Simulation summary

| compound | symmetry | case | method | remark | result |
|---|---|---|---|---|---|
| GaSnSe<sub>2</sub> | #156 | - | rev-vdW-DF2 | - | E<sub>f</sub> -0.4 eV/atom |
| ZnMnTe2 | P-4m2 | - | r2SCAN+rVV10 | - | gravimetric heat capacity at constant volume (298 K) 0.256 J g⁻¹ K⁻¹ |
| K6PdPt(HSO3)2(SO3)2Cl4 | P1 | - | DFT-r2SCAN | - | net spin moment 0.0 Bohr magnetons per atom |
| LaMn<sub>2</sub> | #227 | - | r2SCAN+rVV10 | not the ground state | E<sub>f</sub> 0.1 eV/atom |
| 1T-PtS<sub>2</sub> | - | +1.12% [1-100]/[0001] shear strain | M05-2X | - | calculated min. direct gap 3.773 eV |
| Cu3PdCl8 | C2/m | - | r2SCAN+U+rVV10 | - | mean Bader charge on copper atoms 1.00 e; mean Bader charge on palladium atoms 0.71 e; mean Bader charge on chlorine atoms -0.46 e |
| Sc<sub>2</sub>O<sub>2</sub>S | #164 | - | r2SCAN, of the electrons alone, at long wavelengths | - | Δn 0.008; optical refractive index 2.411 |
| BiCrTiO6 | P42nm | - | r2SCAN+U | - | E<sub>f</sub> -2.1 eV/atom |
| V<sub>2</sub>RhC | #194 | (11-20) surface, 5.7 Å slab | DFT-HSE06 | - | E<sub>vac</sub> − E<sub>F</sub> 4.1 eV |
| CaMgTaN<sub>3</sub> | #11 | - | DFT-HSE06 | - | calculated band gap E<sub>g</sub> 1.9 eV |
| Sr2CuAuIn4 | Amm2 | - | vdW-DF3-opt1 | - | calculated band gap E<sub>g</sub> 0.0 eV |
| BaCu<sub>2</sub>F<sub>8</sub> | #5 | (20-1) surface, terminated by F over F and Cu | DFT-r2SCAN | - | mean of the two principal surface stresses (tension positive) 0.8 N/m |
| Rb3InNp2S6 | C2/m | - | r2SCAN+rVV10 | - | m*<sub>DOS</sub> (electrons) 0.99 mₑ; electron effective density of states (Nc) at room temperature 2.5e+19 cm⁻³; energy of the next same-spin conduction band above the lowest conduction band 0.88 eV; spin splitting between the conduction band edges 0.34 eV; effective hole mass 2.0 mₑ; hole DOS effective mass 2.0 mₑ |
| Zr<sub>9</sub>V<sub>4</sub>S | #63 | - | DFT-r2SCAN | without LO-TO splitting | highest phonon wavenumber at q = 0 (without LO–TO splitting) 312 1/cm |
| Ca2Mn12P7 | P-6 | - | DFT-r2SCAN | - | bulk modulus K 82 GPa |
| Ba<sub>2</sub>NiAu | #38 | - | DFT-r2SCAN | - | V/N 32 Å^3/atom |
| Li2AgVS4 | P-42m | - | r2SCAN+rVV10 shifted to the HSE06 gap | - | zero-frequency electronic refractive index 2.15; electronic part of the relative permittivity (ε<sub>el</sub>) 4.63; n(589 nm) 2.33; optical birefringence (λ → ∞) 0.116; refractive-index anisotropy at 589 nm 0.123; direct absorption onset at α = 1 μm⁻¹ 2.81 eV |
| NbWSi<sub>2</sub>C<sub>4</sub> | #156 | - | DFT-r2SCAN | - | a-axis length 3.146 Å; lattice parameter c 11.06 Å |
| Sc<sub>4</sub>Mg<sub>3</sub>Pd | #123 | - | DFT-r2SCAN | - | net spin moment 0.0 Bohr magnetons per atom |
| MnPdAsO6 | C2/c | at 300 K | r2SCAN+U | - | phonon frequency at which cumulative κ<sub>lat</sub> reaches 50% of the total 93 1/cm; phonon frequency at which cumulative κ<sub>lat</sub> reaches 90% of the total 203 1/cm |
| ScTi<sub>5</sub>N<sub>3</sub> | #12 | - | DFT-PBEsol | - | crystal density 4.70 g/cc; decomposition energy (negative if stable) 42 meV/atom; N(E<sub>F</sub>) 0.42 per eV per atom |
| diamond (C) | - | Be substitutional complexed with a Si substitutional (Be<sub>C</sub>–Si<sub>C</sub>) | DFT-HSE06 | - | defect magnetic moment μ in the q = 0 state 0 Bohr magnetons; defect magnetic moment μ in the q = -1 state 1 Bohr magnetons; defect magnetic moment μ in the q = -2 state 0 Bohr magnetons |
| Cu<sub>3</sub>PSe<sub>3</sub>S | #8 | (110) surface, terminated by half a plane of Cu over Se, Cu and S, from the bulk band edges | DFT-HSE06 | - | surface ionization potential (IP) 5.1 eV |
| Sr<sub>2</sub>YCu<sub>2</sub>AlO<sub>7</sub> | #46 | - | r2SCAN+U | - | energy above the convex hull 6 meV/atom; crystal density 5.30 g/cc |